DFT results

ordered Ge0.1875Si0.8125 (No. 1) was studied in r2SCAN + SOC, where its SO split-off energy equals 0.096 eV, its SOC-induced valence-band spin splitting equals 0.00 meV and its spin splitting of the conduction band equals 0.00 meV. Within r2SCAN + SOC, Ba4Se3S (R-3m) is found to have a SO split-off energy of 0.36 eV, a SOC-induced valence-band spin splitting of 0.00 meV, a VB spin-splitting coefficient α of 0.00 eV Å, a spin splitting of the conduction band of 0.00 meV and a coefficient α of the linear-in-k spin splitting in the conduction band of 0.00 eV Å. Within r2SCAN + SOC, Lu2Se3 (Fddd) is found to have a SO split-off energy of 0.46 eV, a SOC-induced valence-band spin splitting of 0.00 meV, a VB spin-splitting coefficient α of 0.00 eV Å, a spin splitting of the conduction band of 0.00 meV and a coefficient α of the linear-in-k spin splitting in the conduction band of 0.00 eV Å. AgGaMg2Se4 (No. 121) was studied in r2SCAN + SOC, where its SO split-off energy equals 0.24 eV, its SOC-induced valence-band spin splitting equals 10 meV, its VB spin-splitting coefficient α equals 0.23 eV Å and its spin splitting of the conduction band equals 0.00 meV. Within r2SCAN + SOC, CoCs2H6Rb (No. 225) is found to have a SO split-off energy of 0.086 eV, a SOC-induced valence-band spin splitting of 0.00 meV, a VB spin-splitting coefficient α of 0.00 eV Å, a spin splitting of the conduction band of 0.00 meV and a coefficient α of the linear-in-k spin splitting in the conduction band of 0.00 eV Å.